Simulation summary

Formula	Space group	Functional	Result
Sc3Ir2Pt	P4/mmm	r²SCAN	nearest neighbours (Sc–Ir) 2.78 Å; nearest neighbours (Sc–Pt) 2.83 Å
orthorhombic YAu	Cmcm, no. 63	r²SCAN	nearest neighbours (Y–Au) 3.01 Å
tetragonal MgRh2Bi	P4/mmm, no. 123	r²SCAN	nearest neighbours (Mg–Rh) 2.81 Å; nearest neighbours (Rh–Bi) 2.81 Å
orthorhombic ScAgAu2	Pmmn, no. 59	r²SCAN	nearest neighbours (Sc–Au) 2.88 Å; nearest neighbours (Ag–Au) 2.89 Å
monoclinic Ba3Pt2Ag4	C2/m, no. 12	r²SCAN	nearest neighbours (Pt–Ag) 2.72 Å; nearest neighbours (Ba–Pt) 3.34 Å; nearest neighbours (Ba–Ag) 3.39 Å
KPuO2(NO3)3	C2/c	r²SCAN	nearest neighbours (N–O) 1.21 Å; nearest neighbours (Pu–O) 1.74 Å; nearest neighbours (K–O) 2.88 Å
orthorhombic Mn2Ni5Sn	Pbam, no. 55	r²SCAN	nearest neighbours (Mn–Ni) 2.45 Å; nearest neighbours (Ni–Ni) 2.53 Å; nearest neighbours (Ni–Sn) 2.57 Å
orthorhombic BaAg6In6	Immm, no. 71	r²SCAN	nearest neighbours (Ag–Ag) 2.88 Å; nearest neighbours (Ag–In) 2.90 Å; nearest neighbours (In–In) 2.98 Å; nearest neighbours (Ba–In) 3.46 Å
CrPd2Cu2	C2/m	r²SCAN	nearest neighbours (Cu–Cu) 2.62 Å; nearest neighbours (Pd–Cu) 2.62 Å; nearest neighbours (Cr–Pd) 2.63 Å
tetragonal Zr3Ni12Al	P4/mmm, no. 123	r²SCAN	nearest neighbours (Ni–Al) 2.48 Å; nearest neighbours (Ni–Ni) 2.48 Å; nearest neighbours (Zr–Ni) 2.60 Å
monoclinic K2Sc(CO3)(PO4)	P21/m, no. 11	r²SCAN	nearest neighbours (C–O) 1.24 Å; nearest neighbours (P–O) 1.54 Å; nearest neighbours (Sc–O) 2.06 Å; nearest neighbours (K–O) 2.55 Å
monoclinic La6AsP3S2	C2/m, no. 12	r2SCAN+rVV10	nearest neighbours (La–P) 2.97 Å; nearest neighbours (La–S) 3.01 Å; nearest neighbours (La–As) 3.03 Å
monoclinic MnPd6Cu2	C2/m, no. 12	r²SCAN	nearest neighbours (Mn–Pd) 2.61 Å; nearest neighbours (Pd–Cu) 2.61 Å
hexagonal Nb3InBi5	P6/mmm, no. 191	r2SCAN+rVV10	nearest neighbours (Nb–Bi) 2.90 Å; nearest neighbours (Nb–Nb) 2.90 Å; nearest neighbours (In–Bi) 3.86 Å
orthorhombic Ba6ZnGa2	Immm, no. 71	r²SCAN	nearest neighbours (Ga–Ga) 2.49 Å; nearest neighbours (Ba–Ga) 3.42 Å; nearest neighbours (Ba–Zn) 3.63 Å
tetragonal LaZrGe	I4/mmm, no. 139	r²SCAN	nearest neighbours (Zr–Ge) 2.93 Å; nearest neighbours (La–Ge) 3.20 Å
monoclinic KLiNpSe3	P21/m, no. 11	r2SCAN+rVV10	nearest neighbours (Li–Se) 2.53 Å; nearest neighbours (Np–Se) 2.74 Å; nearest neighbours (K–Se) 3.38 Å
orthorhombic BiInS3	Pnma, no. 62	r2SCAN+rVV10	nearest neighbours (In–S) 2.56 Å; nearest neighbours (Bi–S) 2.66 Å
orthorhombic TiIr6Al5	Immm, no. 71	r²SCAN	nearest neighbours (Ir–Al) 2.60 Å; nearest neighbours (Ti–Ir) 2.63 Å
trigonal CsCaBiI6	P312, no. 149	r2SCAN+rVV10	nearest neighbours (Bi–I) 3.09 Å; nearest neighbours (Ca–I) 3.12 Å; nearest neighbours (Cs–I) 3.75 Å
rhombohedral CaCd3Br8	R-3m, no. 166	r2SCAN+rVV10	nearest neighbours (Cd–Br) 2.79 Å; nearest neighbours (Ca–Br) 2.87 Å
tetragonal Sc2Fe5GaB2	P4/mbm, no. 127	r²SCAN	nearest neighbours (Fe–B) 2.14 Å; nearest neighbours (Sc–B) 2.48 Å; nearest neighbours (Fe–Ga) 2.57 Å
monoclinic La2TeO5	P21/c, no. 14	r²SCAN	nearest neighbours (Te–O) 1.87 Å; nearest neighbours (La–O) 2.33 Å
monoclinic NaBaAsS3	P21/c, no. 14	r2SCAN+rVV10	nearest neighbours (As–S) 2.25 Å; nearest neighbours (Na–S) 2.75 Å; nearest neighbours (Ba–S) 3.11 Å
cubic CsPaCl6	F-43m, no. 216	r2SCAN+rVV10	nearest neighbours (Pa–Cl) 2.55 Å; nearest neighbours (Cs–Cl) 3.68 Å
α-ReO2	-	r²SCAN	nearest neighbours (Re–O) 1.98 Å
hexagonal ScHfTi	P-6m2, no. 187	r²SCAN	nearest neighbours (Sc–Ti) 2.80 Å; nearest neighbours (Hf–Hf) 3.07 Å
monoclinic K5TcO6	C2/m, no. 12	r²SCAN	nearest neighbours (Tc–O) 1.89 Å; nearest neighbours (K–O) 2.58 Å
trigonal Cs2LiRuBr6	P-3m1, no. 164	r2SCAN+rVV10	nearest neighbours (Ru–Br) 2.53 Å; nearest neighbours (Li–Br) 2.67 Å; nearest neighbours (Cs–Br) 3.73 Å
rhombohedral CuIn4SbS8	R3m, no. 160	r²SCAN	nearest neighbours (Cu–S) 2.37 Å; nearest neighbours (In–S) 2.47 Å; nearest neighbours (Sb–S) 2.67 Å
Bi2Po2S	R-3m	r2SCAN+rVV10	nearest neighbours (Bi–S) 3.02 Å; nearest neighbours (Bi–Po) 3.11 Å
Na2PdH4	I4/mmm	r²SCAN	nearest neighbours (Pd–H) 1.64 Å; nearest neighbours (Na–H) 2.49 Å